Calculations on Ni₁₇La₇ (I-42m, No. 121) with r²SCAN yield a total spin moment of 0.00 μB/formula unit.
With r²SCAN, we obtain for Mo₄Sb₂O₁₇ (P-1, No. 2) a magnetic moment of 0.00 μB/formula unit.
With r²SCAN, we obtain for BaZn3S4 (I-4m2) a total magnetic moment of 0.00 μB/formula unit.
Calculations on CaSi₆ (Cmcm, No. 63) with r²SCAN yield a magnetic moment of 0.00 μB per formula unit.